KFeS2 (space group C2/c, #15), at 300 K by r²SCAN → heat-carrier mean free path (median) 4.5 nm, median group velocity of heat-carrying phonons 2.3 km/s, median lifetime of heat-carrying phonons 1.8 ps
MgMn2O8 (space group P-3m1, #164) by r2SCAN+rVV10 → energy above the hull (EAH) 224 meV per atom, E_coh per atom 4.37 eV per atom, density 3.04 g cm⁻³
RhSn4 (space group I41/acd, #142), neutral Sn-site vacancy (V_Sn), Sn-rich by r²SCAN → formation energy E_f 1.33 eV
Ca2(O2)F2 (space group C2/m, #12) by r²SCAN → nearest-neighbour spacing d(O–O) 1.48 Å, first-neighbor distance r(Ca–F) 2.36 Å